Task: estimate the r2SCAN+rVV10 result for triclinic C14H20CuN10O8 (space group P-1, #2).
Answer: site moments (Cu) 0.69 μB

Task: estimate the r²SCAN result for orthorhombic ScLaO2Se (space group Cmcm, #63) (remark: elastically unstable).
Answer: elastic constant (C44) -7.4 GPa, elastic constant (C55) 70.4 GPa and elastic constant (C66) -22.6 GPa